According to r2SCAN+rVV10, amorphous Sb15Te85 (remark: a learned potential made the glass) has a phonon entropy S_ph (T = 300 K) of 6.23 k_B per atom and an energy of zero-point motion of 15.9 meV atom⁻¹. At the r2SCAN+rVV10 level, metacinnabar (HgS) shows an isochoric heat capacity C_V at T = 50 K of 22.4 J/(mol K), an isochoric heat capacity C_V at T = 100 K of 33.4 J/(mol K), an isochoric heat capacity C_V at T = 200 K of 43.8 J/(mol K), an isochoric heat capacity C_V at T = 298 K of 47.0 J/(mol K), an isochoric heat capacity C_V at T = 600 K of 49.2 J/(mol K) and an isochoric heat capacity C_V at T = 1000 K of 49.6 J/(mol K). When it is measured, the heat capacity is 48.8 J/(mol K) (sphalerite, 300 K). At the r2SCAN level, orthorhombic Nb₃CaO₆ in Immm shows a Cp at 300 K of 198 J/(mol K), a specific heat capacity at 300 K of 0.478 J/g·K and an electronic heat capacity of 1 J/(mol K). According to r2SCAN, cubic Ni₆Sr₂B in Fm3̄m has an energy above the ground-state hull of 297 meV atom⁻¹, an E_coh of 4.04 eV atom⁻¹, a Fermi-level density of states of 0.37 per eV per atom, a bare Sommerfeld coefficient of 7.92 mJ/(mol K²) and a crystallographic density D_x of 7.15 g/cm³. At the r2SCAN level, K3GdV2O8 in P21/m shows an isochoric heat capacity C_V at T = 50 K of 74 J/(mol K), an isochoric heat capacity C_V at T = 100 K of 157 J/(mol K), an isochoric heat capacity C_V at T = 200 K of 237 J/(mol K), an isochoric heat capacity C_V at T = 298 K of 276 J/(mol K), an isochoric heat capacity C_V at T = 600 K of 323 J/(mol K) and an isochoric heat capacity C_V at T = 1000 K of 339 J/(mol K). According to r2SCAN+rVV10, MoHS in P21/m has an energy above the ground-state hull of 85 meV atom⁻¹, an E_coh of 4.22 eV atom⁻¹, a Fermi-level density of states of 0.31 per eV per atom, a bare Sommerfeld coefficient of 2.19 mJ/(mol K²) and a crystallographic density D_x of 4.96 g/cm³. According to PBEsol+DMFT, cubic Ga₇Ti in Fm3̄m (-1% biaxial strain in the (001) plane) has a coefficient of the T-linear term in the electronic heat capacity of 10.312 mJ/(mol K²). According to r2SCAN, orthorhombic Ga₅AuTi₆ in Immm has an energy above the ground-state hull of 0.0 meV atom⁻¹, an E_coh of 4.33 eV atom⁻¹, a Fermi-level density of states of 0.45 per eV per atom, a bare Sommerfeld coefficient of 12.8 mJ/(mol K²), a crystallographic density D_x of 7.33 g/cm³ and a DFT+SOC formation energy of -0.531 eV atom⁻¹. At the PBEsol+DMFT level, tetragonal BeCuSe₂ in I4̄2d (-0.5% uniaxial strain along [110]) shows a coefficient of the T-linear term in the electronic heat capacity of 7.960 mJ/(mol K²). At the r2SCAN level, tetragonal Al₄Ga₄Mg₅ in I4/m shows an energy above the ground-state hull of 28 meV atom⁻¹, an E_coh of 2.73 eV atom⁻¹, a Fermi-level density of states of 0.35 per eV per atom, a bare Sommerfeld coefficient of 10.7 mJ/(mol K²) and a crystallographic density D_x of 3.47 g/cm³. At the PBEsol+DMFT level, a (110)-oriented tetragonal Cu₄Pd₅ surface in I4/mmm (11.4 Å film) shows a coefficient of the T-linear term in the electronic heat capacity of 11.538 mJ/(mol K²). According to r2SCAN, tetragonal Al₅CoY in P4/mmm has an energy above the ground-state hull of 12 meV atom⁻¹, an E_coh of 4.28 eV atom⁻¹, a Fermi-level density of states of 0.26 per eV per atom, a bare Sommerfeld coefficient of 4.20 mJ/(mol K²) and a crystallographic density D_x of 3.93 g/cm³.